{"formula": "LaNbO4", "sg": "P2/c", "xc": "PBEsol", "conventional cell volume [Å³]": 162.1, "number of formula units Z": 2, "volume per atom [Å³]": 13.50}
{"formula": "YNiZn", "sg": "Pmma", "xc": "r2SCAN", "conventional cell volume [Å³]": 321.7, "number of atoms in the cell": 18, "volume per atom [Å³]": 17.87}